First-principles data

With HSE06, we obtain for n-type carriers in Sc2W3O12 (scandium tungstate) (Pbcn) a peak thermoelectric power factor per relaxation time at 300 K of 9.3 ×10¹⁰ W/(m K² s), a peak thermoelectric power factor per relaxation time at 600 K of 15 ×10¹⁰ W/(m K² s) and a peak thermoelectric power factor per relaxation time at 900 K of 17 ×10¹⁰ W/(m K² s).
With r2SCAN+rVV10, we obtain for Hf2AsSe2 (R-3m) a mean energy of the filled selenium 4p states measured from the Fermi level of -3.51 eV.
Calculations on TaWN2 (P-6m2) ((0001) in-plane biaxial strain of -1.2%) with LDA yield a DOS within ~0.2 eV of EF of 0.378 states/eV per atom, a mean carrier speed at the Fermi energy of 5.976 10⁵ m/s, an E(ε) − E(0) of 7.816 meV atom⁻¹ and an average in-plane stress (σxx + σyy)/2 (tensile > 0) of -9.866 GPa.
Calculations on PbBi4Mg2Ti3O15 (P1) with HSE06 yield a calculated direct gap Eg^dir of 3.94 eV, a bandgap calculated with spin–orbit coupling (SOC) of 3.14 eV, a mass per unit volume of 7.14 g/cm³ and a decomposition energy (negative if stable) of 18 meV atom⁻¹.
Calculations on CsScSe2 (R-3m) (temperature: 300, bands: hse06, carriers: electrons, doping: 19) with strained cells' stresses (r2SCAN+rVV10) yield a P-wave modulus M as provided to AMSET of 81 GPa.
With r2SCAN, we obtain for Ag4ZnAl (Cmmm) a real dielectric function ε1(633 nm) of -13 and an Im(ε) at 633 nm of 5.2.
With r2SCAN+U, we obtain for Ac2NiO4 (I4/mmm) a Ni-projected ⟨ωph⟩ of 241 cm⁻¹, an Ac-projected ⟨ωph⟩ of 102 cm⁻¹ and an O-projected ⟨ωph⟩ of 336 cm⁻¹.
With r2SCAN, we obtain for Li4P2O8·4H2O (P2_1/c) a C11 of 64.8 GPa, a C12 of 30.4 GPa, a C13 of 30.8 GPa, a C22 of 67.2 GPa, a C23 of 23.0 GPa and a C33 of 74.5 GPa.